compound & symmetry & system & method & frequency below which heat is carried in 100 nm grains (50%) [cm-1] & frequency below which heat is carried in 100 nm grains (90%) [cm-1] \\
\hline
ZrPtGe (zirconium platinum germanide) & F-43m & evaluated at temperature T = 600 K & r²SCAN & 77 & 163 \\
BaPdWO₆ (barium palladium tungsten oxide) & P312 & evaluated at temperature T = 300 K & r²SCAN & 58 & 221 \\
LaCrOS2 & Pnma & at 300 K & r²SCAN & 88 & 239 \\
AsCa₂OSbSr₂ & I4mm & evaluated at temperature T = 600 K & r2SCAN+rVV10 & 63 & 241 \\
Li2CdGeO4 & Pmn21 & at 300 K & r²SCAN & 67 & 240 \\
Ca₃Mo₂O₇ (calcium molybdenum oxide) & Cc & evaluated at temperature T = 300 K & r2SCAN+U & 84 & 231 \\
ordered BaTe₀.₅S₀.₅ & P6₃/mmc & evaluated at temperature T = 300 K & r2SCAN+rVV10 & 54 & 94 \\
Al₂BaS₂Se₂ & Cccm & evaluated at temperature T = 300 K & r2SCAN+rVV10 & 54 & 170 \\
Ca₁₂FKO₂₆S₂Si₄ & R-3m & evaluated at temperature T = 300 K & r²SCAN & 72 & 220 \\
Hf₃Ge (hafnium germanide) & P4₂/n & evaluated at temperature T = 600 K & r²SCAN & 43 & 104 \\
Ca3Al2(SeO3)6 & R-3c & at 300 K & r²SCAN & 55 & 126 \\
Sr2Mn2SnO8 & C2/m & at 300 K & r2SCAN+U & 87 & 261 \\
cubic GdNiSb & - & evaluated at temperature T = 300 K & r²SCAN & 86 & 139 \\
Cs₄SiTe₄ & P-43n & evaluated at temperature T = 300 K & r2SCAN+rVV10 & 16 & 35 \\
K₂CuNbS₄ (potassium copper niobium sulfide) & Fddd & evaluated at temperature T = 300 K & r2SCAN+rVV10 & 48 & 169 \\
CsEuS₄Si & P2₁2₁2₁ & evaluated at temperature T = 300 K & r2SCAN+rVV10 & 34 & 65 \\
Nb₂Ir₂InSb (niobium iridium indium antimonide) & I-42d & evaluated at temperature T = 300 K & r²SCAN & 82 & 178 \\
edgarbaileyite (Hg₆O₇Si₂) & - & evaluated at temperature T = 300 K & r²SCAN & 40 & 179 \\
Sr3V(BO3)3 & R-3 & at 600 K & r2SCAN+U & 61 & 221 \\
LiBeSb (lithium beryllium antimonide) & P6₃mc & evaluated at temperature T = 600 K & r²SCAN & 83 & 114 \\
O₃SeZn & P2₁/c & evaluated at temperature T = 300 K & r²SCAN & 52 & 187 \\
Br₂Fe₂O₅Sr₃ & I4/mmm & evaluated at temperature T = 300 K & r2SCAN+U+rVV10 & 89 & 329 \\
CaMnSnO₄ (calcium manganese tin oxide) & Imma & evaluated at temperature T = 600 K & r2SCAN+U & 69 & 263 \\
KYO₂ (potassium yttrium oxide) & R-3m & evaluated at temperature T = 600 K & r²SCAN & 114 & 256 \\